{"formula": "MgZnSi2O6", "sg": "C2/c", "case": "(001) surface, 9.9 Å film", "xc": "MACE-MPA-0 (machine-learned potential)", "surface formation energy [J m-2]": 1.19}
{"formula": "CoF6LiY", "sg": "P42nm, #102", "xc": "r2SCAN+U", "cell volume per atom [A^3/atom]": 12.7}